DFT results

Ag6ScF12 (R-3) by Boltzmann equation in r²SCAN => mean width of the phonons, as a share of their frequency, in r2SCAN at 300 K 20.9 %
Cs3VSe4 (Pnma), temperature: 300 by Boltzmann equation in r²SCAN => mean width of the phonons, as a share of their frequency, in r2SCAN at 300 K 8.6 %